First-principles data

We ran r2SCAN+rVV10 on NaClO₄·H₂O (Pna2₁, #33) and found that its unit cell volume (36 atoms) is 430.2 Å³. We ran PBEsol on Rb₂PNO₆ (Pm, #6) and found that its unit cell volume (10 atoms) is 193.4 Å³. We ran r2SCAN on In₃C₂ (P-3m1, #164) and found that its unit cell volume (Z = 2) is 177.9 Å³. When B₆P₅N (P-62m, #189) is calculated with GFN1-xTB (tight binding), the unit cell volume (Z = 1) is 185.7 Å³. When Na₂CdHfSe₂Te₂ (Fmm2, #42) is calculated with HSE06, the unit cell volume (Z = 4) is 1110 Å³. We ran PBE on Ge2Bi2Te5 (Cm) and found that its unit cell volume is 607.8 Å³ and its number of formula units Z is 2. We ran PET-OMat-S (machine-learned potential) on ordered SnS₀.₂₅Te₀.₇₅ (C2/m, #12) and found that its unit cell volume is 491.3 Å³, its number of atoms in the cell is 16 and its volume per atom is 30.71 Å³. When GaSnBr₃ (R3c, #161) is calculated with r2SCAN+rVV10, the unit cell volume (hexagonal axes, 30 atoms) is 993.0 Å³. We ran SevenNet-0 (machine-learned potential) on ordered Hf₀.₅Ti₀.₅Ni₃ (Cmmm, #65) and found that its unit cell volume is 197.7 Å³ and its number of atoms in the cell is 16. We ran r2SCAN on TaReSi (P-62m, #189) and found that its unit cell volume is 132.7 Å³ and its number of atoms in the cell is 9. We ran PBE on Bi2Pb2O7 (Fd-3m) and found that its unit cell volume (Z = 8) is 1425 Å³ and its volume per atom is 16.20 Å³. When Cd₃Se₂Te (I-4m2, #119) is calculated with PBEsol, the unit cell volume is 361.9 Å³, the number of atoms in the cell is 12 and the volume per atom is 30.15 Å³. We ran r2SCAN on Zr₃N (P6₃/mmc, #194) and found that its unit cell volume is 145.4 Å³, its number of atoms in the cell is 8 and its volume per atom is 18.17 Å³. When NbMo4Pt2Al (P-4m2) is calculated with MACE-MPA-0 (machine-learned potential), the unit cell volume is 126.3 Å³, the number of atoms in the cell is 8 and the volume per atom is 15.78 Å³. When ordered In₀.₂Al₀.₈P (I-4, #82) is calculated with r2SCAN, the unit cell volume is 429.1 Å³ and the number of atoms in the cell is 20. We ran MACE-MPA-0 (machine-learned potential) on Ni3Se (Cmcm) and found that its unit cell volume is 196.2 Å³ and its number of formula units Z is 4. When S (Cmme, #67) is calculated with HSE06+D3, the unit cell volume (8 atoms) is 209.5 Å³. We ran r2SCAN on K2ZrSiO5 (Pnma) and found that its unit cell volume is 502.2 Å³, its number of atoms in the cell is 36 and its volume per atom is 13.95 Å³. When Hf₂TlN (P6₃/mmc, #194) is calculated with MS1, the unit cell volume (8 atoms) is 133.6 Å³. We ran PET-OMAD-S (machine-learned potential) on MoZr₅N₅ (C2/m, #12) and found that its unit cell volume is 273.9 Å³, its number of formula units Z is 2 and its volume per atom is 12.45 Å³. We ran MEAM (force field) on MgAl (Pmma, #51) and found that its unit cell volume (Z = 2) is 79.53 Å³ and its volume per atom is 19.88 Å³. When ZrPt₅Sb (P4/mmm, #123) is calculated with rev-vdW-DF2, the unit cell volume is 127.6 Å³ and the number of formula units Z is 1. We ran LDA on tetragonal PtS and found that its unit cell volume (4 atoms) is 71.51 Å³. We ran PBEsol on CdY₂GaO (P4/mmm, #123) and found that its unit cell volume is 98.92 Å³ and its number of atoms in the cell is 5.